{"compound": "MgCuSn", "space_group": "F-43m", "method": "r2SCAN", "mean on site force constant (Mg) [N/m]": 67, "mean on site force constant (Cu) [N/m]": 92, "mean on site force constant (Sn) [N/m]": 100}
{"compound": "RhCuAl4", "space_group": "P4/mcc, no. 124", "method": "PBEsol", "density of states within about 0.4 eV of the Fermi level [states/eV per atom]": 0.396}
{"compound": "LaIrO3", "space_group": "Pnma, no. 62", "system": "electrons", "method": "r2SCAN with spin–orbit coupling", "remark": "The undoped crystal's own electrons and holes change the coefficient by 10 μV/K or more up to 10¹⁹ per cm³ at 900 K, and the second set's often at heavier doping and lower temperature too. Those values hang on the gap, and on giving electrons and holes the same relaxation time. r2SCAN usually makes a gap too narrow. HSE06 gives these bands a gap of 2.16 eV", "Seebeck coefficient at 900 K (doping 1e+18 per cm³) [μV/K]": -409, "Seebeck coefficient at 900 K (doping 1e+19 per cm³) [μV/K]": -632, "Seebeck coefficient at 900 K (doping 1e+20 per cm³) [μV/K]": -452, "Seebeck coefficient at 900 K (doping 1e+21 per cm³) [μV/K]": -259}
{"compound": "K2S2", "space_group": "P-62m, no. 189", "system": "at 300 K", "method": "r2SCAN+rVV10", "lattice thermal conductivity within one 100 nm grain (a) [W/(m K)]": 1.6, "lattice thermal conductivity within one 100 nm grain (b) [W/(m K)]": 1.6, "lattice thermal conductivity within one 100 nm grain (c) [W/(m K)]": 1.3}
{"compound": "Cr2InB2", "space_group": "Cmmm, no. 65", "method": "PBEsol+DMFT", "largest lasting moment of a d shell in the paramagnet [μB]": 0.395, "largest instantaneous moment of a d shell [μB]": 1.962, "mass enhancement of the quasiparticles": 1.407}
{"compound": "tetragonal Ta4N5(001) on cubic Cu(100)", "method": "r2SCAN+rVV10", "work of separation [J/m²]": 2.08, "shortest distance across [Å]": 2.05, "contact potential [eV]": -1.69}
{"compound": "(0 0 1) TlAuS surface", "space_group": "P4_2/nmc, no. 137", "method": "r2SCAN", "surface ionization energy [eV]": 5.50}
{"compound": "dolomite-type CaSn(BO3)2", "method": "r2SCAN", "highest phonon frequency [cm-1]": 1397, "highest longitudinal phonon frequency at gamma [cm-1]": 1397, "mean phonon frequency [cm-1]": 531, "Debye temperature of the mean phonon frequency [K]": 1019, "widest phonon gap [cm-1]": 267, "zero point energy [meV/atom]": 98.8}
{"compound": "K2YF5", "space_group": "Pnma", "method": "r2SCAN", "theoretical band gap [eV]": 7.90}
{"compound": "Mo6As5P", "space_group": "P-62m, no. 189", "method": "MS0", "density of states within about 0.4 eV of the Fermi level [states/eV per atom]": 0.409}
{"compound": "Sr2In6Ge", "space_group": "P-3m1, no. 164", "method": "HSE06", "theoretical band gap [eV]": 0.00}
{"compound": "Ti2MnFeIr2Al2", "space_group": "P-4m2, no. 115", "method": "r2SCAN", "theoretical band gap [eV]": 0.00}
{"compound": "SrCa2Pd2", "space_group": "P4/mbm", "system": "(100) surface, 7.9 Å film", "method": "r2SCAN", "mean distance to the nearest neighbour [Å]": 2.984, "distance between the film's outermost nuclei [Å]": 6.783, "shortest distance between two atoms [Å]": 2.789}
{"compound": "Cu2HgSiTeS3", "space_group": "Cm, no. 8", "method": "r2SCAN with spin–orbit coupling", "remark": "The undoped crystal's own electrons and holes change the coefficient by 10 μV/K or more up to 10¹⁸ per cm³ at 600 K and up to 10¹⁹ at 900 K, and the second set's often at heavier doping and lower temperature too. Those values, of which some even have their sign reversed, hang on the gap, and on giving electrons and holes the same relaxation time. r2SCAN usually makes a gap too narrow. HSE06 gives these bands a gap of 1.21 eV", "undoped conductivity over relaxation time (best conducting, 300 K) [×10¹⁸ per Ω m s]": 0.00012, "undoped conductivity over relaxation time (best conducting, 600 K) [×10¹⁸ per Ω m s]": 0.065, "undoped conductivity over relaxation time (best conducting, 900 K) [×10¹⁸ per Ω m s]": 0.69, "undoped conductivity over relaxation time (second, 300 K) [×10¹⁸ per Ω m s]": 0.00012, "undoped conductivity over relaxation time (second, 600 K) [×10¹⁸ per Ω m s]": 0.057, "undoped conductivity over relaxation time (second, 900 K) [×10¹⁸ per Ω m s]": 0.58}
{"compound": "PtSSe", "space_group": "Pm, no. 6", "system": "sheet, 1 layer", "method": "r2SCAN+SOC", "surface electron affinity [eV]": 4.42}
{"compound": "TiCu4Al", "space_group": "Cmmm", "method": "r2SCAN", "bulk modulus [GPa]": 155}
{"compound": "BaMg4Ge2", "space_group": "P42/mnm", "method": "r2SCAN", "shear modulus [GPa]": 31.2, "Young's modulus [GPa]": 76.4, "Poisson ratio": 0.23, "density [g/cm³]": 3.72, "hydrostatic bulk modulus [GPa]": 46.3, "universal anisotropy index": 0.07}
{"compound": "Na2ZnSiO4", "space_group": "Pna2_1, no. 33", "method": "r2SCAN", "electron Frohlich coupling": 2.77, "electron polaron binding [meV]": 148, "electron polaron mass [m_e]": 0.77, "mean longitudinal polar phonon [meV]": 51}
{"compound": "alpha-Li3AlF6", "method": "r2SCAN", "largest shear thickness coupling k2 [%]": 1.2, "largest clamped film e31f [C/m²]": 0.19, "largest harvesting figure [GPa]": 0.56}
{"compound": "C12H17PS3", "space_group": "P2_1, no. 4", "method": "HSE06", "theoretical band gap [eV]": 4.13}
{"compound": "Lu2Sc2CS3", "space_group": "Cmmm, no. 65", "method": "r2SCAN", "formation energy [eV/atom]": -1.86}
{"compound": "RbAs4O6F", "space_group": "P6/mmm, no. 191", "method": "HSE06", "theoretical band gap [eV]": 4.66}
{"compound": "Mg4Ag3In", "space_group": "P4/mmm", "method": "r2SCAN", "quadrupole coupling size (In) [MHz]": 5.03, "highest NQR line (In) [MHz]": 0.839}
{"compound": "monoclinic ZrO2", "space_group": "P2_1/c, no. 14", "system": "diffusion of the N_O-V_O complex, q=+1", "method": "r2SCAN", "migration barrier (within the (1 0 0) plane) [eV]": 2.10, "top of the highest hop in which the guest moves [eV]": 2.02, "upper bound on the migration barrier (in all three dimensions) [eV]": 2.20}